formula, space group, method, total magnetic moment per formula unit [μB]
ZrTiW8, P4/m, DFT (r2SCAN), 0.00